## Mg₂CaAs₂ (P3̄m1)
DD-r²SCANH with spin-orbit coupling results
excess of the least direct gap over the band gap by DD-r2SCANH: 0.64 eV

## BiCdO2Cl (P21/m)
DD-r²SCANH with spin-orbit coupling results
excess of the least direct gap over the band gap by DD-r2SCANH: 0.14 eV